DFT results

Compound & Space group & Case & Theory & Result & measured \\
\hline
PdSe$_{2}$ (001) on top of CuInS$_{2}$ (101) & - & - & r²SCAN+rVV10 & work of separation 0.332 J/m²; shortest distance across 2.40 Å; interface dipole -0.160 eV & - \\
MoTa$_{2}$NbC$_{4}$ & P4/mmm, #123 & - & DFT-PBEsol & calculated band gap 0.00 eV & - \\
Co2VIn & P4/mmm & - & DFT (r2SCAN) & nearest neighbours (Co–V) 2.48 Å; nearest neighbours (Co–In) 2.74 Å & - \\
CoNi$_{8}$Cu$_{2}$ & C2/m, #12 & - & DFT (r2SCAN) & log moment slope with log volume 0.75; hydrostatic bulk modulus 207 GPa & - \\
ZrPdAl$_{2}$ & Pnma, #62 & - & DFT (r2SCAN) & calculated band gap 0.00 eV & - \\
RbCdInBi2 & P21/m & - & r²SCAN+rVV10 & density 6.74 g/cm³; energy above competing phases 6 meV/atom; cohesive energy 2.26 eV/atom; states at Fermi level 0.08 per eV per atom & - \\
SiC & Imm2, #44 & external pressure of 5 GPa & PET-MAD-S 1.6 (machine-learned potential) & lowest optical phonon at the zone centre (negative if imaginary) 282.4 cm⁻¹; mean lattice thermal conductivity at 300 K 277.7 W/(m K); mean lattice thermal conductivity at 300 K with a single isotope of each element 306.0 W/(m K) & SiC (4H, P63mc): thermal conductivity 4.9 W/(cm K), or 490 W/(m K) (very high purity, lightly n-type) \\
CeYC$_{2}$Br$_{2}$ & Cm, #8 & - & r²SCAN+rVV10 & mean Bader basin volume (Ce) 19.8 Å³; mean Bader basin volume (Y) 14.6 Å³; mean Bader basin volume (C) 14.3 Å³; mean Bader basin volume (Br) 36.3 Å³ & - \\